Calculated properties

Y3P2 (space group Pnma) by r²SCAN => resistivity–mean free path product along the worst axis 77.5 ×10⁻¹⁶ Ω m²
Zr0.9Sr0.1O1.9/4H-SiC by r²SCAN (remark: a learned potential made the glass) => density of the dielectric 5.159 g/cc, gate dielectric optical permittivity ε_opt 4.342
Ba2Cu6P3 (space group P-62m) by r²SCAN => PDOS(E_F) of barium 5d orbitals per eV per atom of Ba 0.19, PDOS(E_F) of copper 3d orbitals per eV per atom of Cu 0.033, PDOS(E_F) of phosphorus 3p orbitals per eV per atom of P 0.085
SnSiCo6Ge4 (space group P6/mmm) by rVV10 (remark: doubtful) => DOS within ~0.4 eV of E_F 0.544 states/eV per atom
R-3c Al2O3(0001) on P-3m1 La2O2S(0001) by r²SCAN+rVV10 => work per unit area to separate the interface into two free surfaces 1.74 J/m2, shortest interatomic distance across the interface 1.80 Å, interface dipole potential step ΔV 0.556 eV
C5FeSe5 (space group C2/c), +2% biaxial strain in the (100) plane by rVV10 => volume per atom 24.7 Å^3/atom
Ni2Pd5Au5 (space group C2/m) by r²SCAN => avg. Bader vol. (Ni) 11.1 Å³, avg. Bader vol. (Pd) 15.2 Å³, avg. Bader vol. (Au) 17.4 Å³
NiAlSn (space group F-43m) by r²SCAN => abs. cross section per particle volume (small sphere in water, 400–700 nm) 11 μm²/μm³, abs. cross section per particle volume (small sphere in water, 700–1350 nm) 12 μm²/μm³
Ag2SiSe2Te (space group Cmc2_1) by r²SCAN => min. optical phonon freq. at Γ (imag. as negative) 24.57 cm-1
In4Se3S (space group P6_3mc), V_Se (q = 0) defect, site 2b at 1/3 2/3 0.96, Se-rich by r²SCAN+rVV10 => energy of formation with atoms fixed at their unrelaxed positions 2.98 eV, change in net magnetisation 0.0 Bohr magnetons
a-Hf0.48La0.37Al0.15O1.74 by r²SCAN+rVV10 (remark: a learned potential made the glass) => gravimetric density 7.332 g/cc, elastic modulus 105.653 GPa, average cation coordination 6.205, average bond length 2.231 Å, energy of formation ΔE_f -3.685 eV/atom
Ca3H5Cl (space group Cmcm) by r²SCAN => 1s orbital population per H atom (occupied states) 1.7, barycentre of the filled part of the H 1s band referenced to the valence band edge E_v -2.58 eV, 3p orbital population per Cl atom (occupied states) 5.8, barycentre of the filled part of the Cl 3p band referenced to the valence band edge E_v -4.74 eV
Sc3ZrRu4 (space group R-3m) by r²SCAN => perceptual lightness L* 73, CIELAB a* (+ red, − green) -4, yellowness (b*) 4, CIE 1976 a,b chroma 5
Y4TeS2 (space group R-3m) by r²SCAN+rVV10 => C11 131 GPa, C12 27.4 GPa, C13 56.7 GPa, C33 125 GPa, C44 45.7 GPa, C14 20.5 GPa
CrNbF6 (space group P4/mmm), spins ferromagnetic by LAK (remark: doubtful: it includes the strain energy of another functional's geometry) => E_form -3.16 eV/atom
MnCo2Ge (space group Fm-3m), at 7.5 GPa by HSE06 => min. optical phonon freq. at Γ (imag. as negative) 231.3 cm-1